- Nb$_2$Co$_3$Sn (10$\bar{1}$0) [P6$_3$/mmc, No. 194], 8.6 Å film: hybrid DFT (HSE06) density of states within about 0.2 eV of the Fermi level 0.589 states/eV per atom
- FeCoNi$_2$ [P4/mmm, No. 123], -1% biaxial strain in the (001) plane: hybrid DFT (HSE06) calculated band gap 0.0 eV